Computed values

Task: estimate the r2SCAN meta-GGA result for AlIrRuFe (F-43m).
Answer: occupation n_3p per Al atom 2.3 and E_F-referenced center of mass of the occupied Al 3p partial DOS -3.96 eV

Task: estimate the r2SCAN meta-GGA result for InAc2TlO6 (P2_1/c).
Answer: occupation n_2p per O atom 4.8 and mean energy of the filled oxygen 2p states measured from the valence band edge -1.65 eV

Q: What does r2SCAN+rVV10 give for TaTe3 (P2_1/m)?
A: The occupation n_5d per Ta atom is 4.0, the E_F-referenced center of mass of the occupied Ta 5d partial DOS is -3.25 eV, the occupation n_5s per Te atom is 1.8, the E_F-referenced center of mass of the occupied Te 5s partial DOS is -11.98 eV, the occupation n_5p per Te atom is 4.2 and the E_F-referenced center of mass of the occupied Te 5p partial DOS is -3.76 eV.

Task: estimate the r2SCAN meta-GGA result for RbEuS2O8 (C2/c).
Answer: occupation n_3p per S atom 1.2, mean energy of the filled sulfur 3p states measured from the valence band edge -5.95 eV, occupation n_2p per O atom 4.8 and mean energy of the filled oxygen 2p states measured from the valence band edge -2.66 eV

Task: estimate the r2SCAN+U result for CoAsO4 (Imma).
Answer: occupation n_3d per Co atom 7.2, mean energy of the filled cobalt 3d states measured from the valence band edge -1.82 eV, occupation n_4s per As atom 0.7, mean energy of the filled arsenic 4s states measured from the valence band edge -9.58 eV, occupation n_4p per As atom 1.2 and mean energy of the filled arsenic 4p states measured from the valence band edge -5.80 eV

Task: estimate the r2SCAN meta-GGA result for Pt5CoP (P4/mmm).
Answer: occupation n_3d per Co atom 7.5, E_F-referenced center of mass of the occupied Co 3d partial DOS -2.88 eV, occupation n_5d per Pt atom 8.9, E_F-referenced center of mass of the occupied Pt 5d partial DOS -3.54 eV, occupation n_3p per P atom 3.5 and E_F-referenced center of mass of the occupied P 3p partial DOS -6.27 eV

Q: What does r2SCAN meta-GGA give for AlPd4V (P4/mmm)?
A: The occupation n_3d per V atom is 3.7, the E_F-referenced center of mass of the occupied V 3d partial DOS is -1.73 eV, the occupation n_4d per Pd atom is 9.3, the E_F-referenced center of mass of the occupied Pd 4d partial DOS is -3.27 eV, the occupation n_3p per Al atom is 2.1 and the E_F-referenced center of mass of the occupied Al 3p partial DOS is -4.46 eV.

Task: estimate the r2SCAN meta-GGA result for Ga2Rh3Cr (Cmmm).
Answer: occupation n_3d per Cr atom 4.8, E_F-referenced center of mass of the occupied Cr 3d partial DOS -2.05 eV, occupation n_4d per Rh atom 8.4, E_F-referenced center of mass of the occupied Rh 4d partial DOS -2.95 eV, occupation n_4s per Ga atom 1.0 and E_F-referenced center of mass of the occupied Ga 4s partial DOS -7.81 eV

Task: estimate the r2SCAN meta-GGA result for MnNi4Al (C2/m).
Answer: occupation n_3d per Mn atom 5.7, E_F-referenced center of mass of the occupied Mn 3d partial DOS -2.82 eV, occupation n_3d per Ni atom 8.9, E_F-referenced center of mass of the occupied Ni 3d partial DOS -1.84 eV, occupation n_3p per Al atom 2.6 and E_F-referenced center of mass of the occupied Al 3p partial DOS -4.03 eV

Task: estimate the r2SCAN+rVV10 result for C9H10N2O4S (P21).
Answer: occupation n_2p per C atom 2.5, mean energy of the filled carbon 2p states measured from the valence band edge -5.11 eV, occupation n_1s per H atom 0.6, mean energy of the filled hydrogen 1s states measured from the valence band edge -6.50 eV, occupation n_2p per O atom 4.5 and mean energy of the filled oxygen 2p states measured from the valence band edge -3.57 eV

Task: estimate the r2SCAN meta-GGA result for Pt2TiMgSb2 (I-42d).
Answer: occupation n_3d per Ti atom 2.8, mean energy of the filled titanium 3d states measured from the valence band edge -2.26 eV, occupation n_5d per Pt atom 9.1, mean energy of the filled platinum 5d states measured from the valence band edge -4.28 eV, occupation n_5s per Sb atom 1.7 and mean energy of the filled antimony 5s states measured from the valence band edge -10.28 eV

Task: estimate the r2SCAN meta-GGA result for CuRh4Nb5 (P4/mmm).
Answer: occupation n_4d per Nb atom 4.2, E_F-referenced center of mass of the occupied Nb 4d partial DOS -2.38 eV, occupation n_4d per Rh atom 8.2, E_F-referenced center of mass of the occupied Rh 4d partial DOS -2.98 eV, occupation n_3d per Cu atom 9.6 and E_F-referenced center of mass of the occupied Cu 3d partial DOS -3.40 eV